First-principles data

According to r2SCAN+rVV10, harmonic, KAuTe (P63/mmc) has a single-axis r.m.s. atomic displacement √⟨u²⟩ of Te at T = 298 K (r2SCAN with van der Waals correction) of 0.125 Å.